First-principles data

NiRuTeO6 (P-31c, #163)
functional: r²SCAN+U
degree of spin polarisation at the Fermi energy: 100 %

Ca2NiO4 (I4/mmm, #139)
functional: r²SCAN+U
degree of spin polarisation at the Fermi energy: 100 %

Pb2NiUS5 (Cmc2_1, #36)
functional: DFT-r2SCAN
degree of spin polarisation at the Fermi energy: -100 %

NiMnSbO6 (P-31c, #163)
functional: r²SCAN+U
degree of spin polarisation at the Fermi energy: -100 %

CuMn2O4 (Imma, #74)
functional: r²SCAN+U
degree of spin polarisation at the Fermi energy: 100 %